DFT results

Calculations on p-type transport in Ba₂Sr₃CaMg₂Si₄O₁₆ (Pm, No. 6) with r2SCAN with spin–orbit coupling yield a S at carrier concentration 1e+18 cm⁻³ and T = 300 K of 751 μV/K, a S at carrier concentration 1e+19 cm⁻³ and T = 300 K of 553 μV/K, a S at carrier concentration 1e+20 cm⁻³ and T = 300 K of 357 μV/K and a S at carrier concentration 1e+21 cm⁻³ and T = 300 K of 174 μV/K.

With r2SCAN+rVV10, we obtain for RbAuGeS₃ (C2/m, No. 12) an occupation n_4p per Rb atom of 6.0, a centre of gravity of the occupied Rb 4p states with respect to the top of the valence band of -10.57 eV, an occupation n_5d per Au atom of 9.6, a centre of gravity of the occupied Au 5d states with respect to the top of the valence band of -2.98 eV, an occupation n_4s per Ge atom of 1.2 and a centre of gravity of the occupied Ge 4s states with respect to the top of the valence band of -10.04 eV.

Calculations on RbSr2TaO5 (Immm) with r2SCAN yield a softest optical mode frequency at q = 0 (negative if unstable) of 76.93 cm⁻¹, a mean high-frequency relative permittivity of 3.666 and a n_avg (long-wavelength limit, mean over directions) of 1.915.

With r2SCAN, we obtain for Pd₃GaAs (Pmc2₁, No. 26) a mean interband ε″ (800–2500 nm) of 39.

With r2SCAN, we obtain for LaMn4Al8 (I4/mmm) a 298 K rms displacement ⟨u_c²⟩^(1/2) of lanthanum atoms of 0.074 angstrom, a r.m.s. amplitude of thermal vibration of La transverse to the c-axis at T = 298 K of 0.068 angstrom, a 298 K rms displacement ⟨u_c²⟩^(1/2) of manganese atoms of 0.071 angstrom, a r.m.s. amplitude of thermal vibration of Mn transverse to the c-axis at T = 298 K of 0.068 angstrom, a 298 K rms displacement ⟨u_c²⟩^(1/2) of aluminum atoms of 0.085 angstrom and a r.m.s. amplitude of thermal vibration of Al transverse to the c-axis at T = 298 K of 0.079 angstrom.

Calculations on Rb₃I₂Br (Immm, No. 71) with r2SCAN+rVV10 yield a closest Rb–Br contact distance of 3.45 angstrom and a closest Rb–I contact distance of 3.59 angstrom.

Calculations on La on Hf's site next to interstitial F in monoclinic HfO2 (P21/c) with r2SCAN (remark: the host may rearrange around La_Hf–F_i(0)) yield a metastable (0/-) thermodynamic transition level above the valence band edge of 1.34 eV.

With r2SCAN, we obtain for Ca₂RhSnGe (C2/m, No. 12) an occupation n_4d per Rh atom of 8.5, an occupied Rh 4d band center relative to the Fermi level of -2.52 eV, an occupation n_5s per Sn atom of 1.6, an occupied Sn 5s band center relative to the Fermi level of -7.31 eV, an occupation n_5p per Sn atom of 3.7 and an occupied Sn 5p band center relative to the Fermi level of -1.88 eV.

With r2SCAN, we obtain for Y3Sb5O12 (I-43m) (at 300 K) a thermal-conductivity-weighted median phonon group velocity of 2.5 km/s.

With r2SCAN+rVV10, we obtain for LaIn₂GaBr₆ (R3, No. 146) a formation energy of -1.2 eV/atom.

Calculations on a F dopant on a Te site (F_Te) in Mg₂TeS (P3m1, No. 156) with r2SCAN+rVV10 with HSE06 band edges yield a (+/-) thermodynamic transition level above the valence band edge of 2.17 eV and a (+/-) thermodynamic transition level below the conduction band edge of 0.23 eV.

With r2SCAN, we obtain for CaScMg (P4/nmm) an occupation n_3d per Sc atom of 2.0 and an occupied Sc 3d band center relative to the Fermi level of -0.90 eV.